Simulation summary

r²SCAN+D3(BJ) gives H₆Li₂O₃S (Amm2) a unit cell volume (24 atoms) of 210.0 Å³.

PET-MAD-S 1.6 (machine-learned potential) predicts that BiCa₄Zn (P4mm) has a unit-cell volume of 192.6 Å³ and a number of atoms in the cell of 6.

GGA-PBE gives CSiSn₃ (R3m) a cell volume (hexagonal axes) of 719.5 Å³ and a number of formula units Z of 6.

PET-OMAD-S (machine-learned potential) gives Hf3ScP4 (P3m1) a cell volume V of 141.7 Å³, a number of formula units Z of 1 and a volume per atom of 17.71 Å³.

HSE06 predicts that NbRuZn2 (P4/mmm) has a conventional cell volume of 59.28 Å³ and a number of atoms in the cell of 4.

MACE-MPA-0 (machine-learned potential) gives AlZrTaO6 (P42nm) a unit-cell volume of 206.4 Å³ and a number of atoms in the cell of 18.

PBEsol+D3(BJ) predicts that CaLi₂S₂ (P3̄m1) has a cell volume of 86.93 Å³ and a number of atoms in the cell of 5.

GGA-PBEsol gives CoFeMnPd (I4̄m2) a unit-cell volume of 96.52 Å³ and a number of atoms in the cell of 8.

r²SCAN predicts that Sc₂TcZn (P4/mmm) has a cell volume V of 71.16 Å³ and a number of formula units Z of 1.

r²SCAN gives Mg2Ag5Ga5 (C2/m) a unit cell volume of 414.7 Å³ and a number of atoms in the cell of 24.

PET-MAD-S 1.6 (machine-learned potential) predicts that α-RuP4 (P21/c) has a cell volume of 156.6 Å³ and a number of atoms in the cell of 10.

SevenNet-l3i5+D3(BJ) (machine-learned potential) predicts that In2SeS (P-6m2) has a unit-cell volume of 226.4 Å³, a number of formula units Z of 2 and a volume per atom of 28.31 Å³.

r²SCAN+rVV10 predicts that CS₂Ta₂ (P321) has a cell volume of 1142 Å³ and a number of formula units Z of 14.

MACE-MPA-0 (machine-learned potential) gives AuSb₂Sn₄ (C2/m) a volume of the conventional unit cell (14 atoms) of 420.4 Å³ and a volume per atom of 30.03 Å³.

HSE06 gives Hf6Al3CN2 (C2/m) a unit cell volume (Z = 2) of 383.3 Å³.

HSE06 gives Al₃Co₄Ga (Pmmm) a unit cell volume of 89.40 Å³ and a number of formula units Z of 1.

r²SCAN gives Mn₂NaO₆Sc (P2₁/m) a volume of the conventional unit cell of 188.4 Å³ and a number of atoms in the cell of 20.

r²SCAN predicts that NbPd₂ (I4/mmm) has a conventional cell volume (6 atoms) of 95.40 Å³.

rev-vdW-DF2 gives KHCl2 (P21/m) a unit-cell volume (8 atoms) of 202.0 Å³ and a volume per atom of 25.25 Å³.

SevenNet-0 (machine-learned potential) predicts that CeInZn (P6₃/mmc) has a unit cell volume (6 atoms) of 140.7 Å³.

r²SCAN+SOC predicts that YHfC2 (R-3m) has a cell volume V (hexagonal axes) of 170.6 Å³, a number of atoms in the cell of 12 and a volume per atom of 14.22 Å³.

GGA-PBEsol predicts that Rh₄Ru₅ (I4/mmm) has a unit cell volume of 241.4 Å³, a number of atoms in the cell of 18 and a volume per atom of 13.41 Å³.

rigid-ion Morse (force field) gives GeO₅Sc₂ (I4₁/amd) a cell volume (32 atoms) of 421.5 Å³ and a volume per atom of 13.17 Å³.

r²SCAN predicts that PtTi₂V (P4₂/mmc) has a unit cell volume of 120.8 Å³, a number of atoms in the cell of 8 and a volume per atom of 15.10 Å³.

GGA-PBEsol gives Al₂Ga₂InN₅ (R3m) a cell volume (hexagonal axes) of 287.2 Å³ and a number of formula units Z of 3.

PBE+U gives FeGeMnO₄ (Imma) a conventional cell volume (Z = 8) of 648.5 Å³.

rVV10 gives BrHTeTi (R3m) a volume of the unit cell (hexagonal axes, 12 atoms) of 232.2 Å³ and a volume per atom of 19.35 Å³.

GGA-PBEsol gives Sr3Ga2As4 (C2/c) a unit cell volume of 951.4 Å³ and a number of formula units Z of 4.

r²SCAN predicts that IrPdSnZn (I4̄m2) has a unit-cell volume (8 atoms) of 124.4 Å³.

GGA-PBE predicts that CdO (Fm-3m) has a conventional cell volume of 109.4 Å³ and a number of formula units Z of 4.

HISS+SOC gives MgS₂ (Pnnm) a volume of the conventional unit cell (6 atoms) of 115.3 Å³ and a volume per atom of 19.22 Å³.

PBE+U predicts that Co₂LiO₆V (C2/m) has a cell volume (20 atoms) of 210.0 Å³ and a volume per atom of 10.50 Å³.